DFT results

At the PBEsol level, Nb5Al2C3 in R-3m shows a unit-cell volume (hexagonal axes, 30 atoms) of 409.3 Å³. According to PET-OMat-S (machine-learned potential), In8NAs4Sb3 in P3m1 has a unit cell volume (Z = 1) of 486.8 Å³. At the PBEsol level, Sb3AlN3P in P3m1 (remark: doubtful: two programs disagree under PBEsol) shows a unit cell volume of 154.6 Å³ and a number of atoms in the cell of 8. At the HSE06 level, Ca2Au3Ga in R-3m shows a volume of the conventional unit cell (hexagonal axes, 18 atoms) of 378.3 Å³ and a volume per atom of 21.01 Å³. At the r2SCAN+U level, CuTa12Mo11O48 in P1 shows a unit cell volume of 859.7 Å³ and a number of atoms in the cell of 72. At the r2SCAN level, NaMgHf3N5 in Cm shows a conventional cell volume (20 atoms) of 234.4 Å³ and a volume per atom of 11.72 Å³. According to r2SCAN, Ti4NiRh in P4/mmm has a cell volume of 89.25 Å³, a number of formula units Z of 1 and a volume per atom of 14.88 Å³. According to r2SCANh, In7Ga24TiN32 in P-43m has a volume of the conventional unit cell (64 atoms) of 782.1 Å³.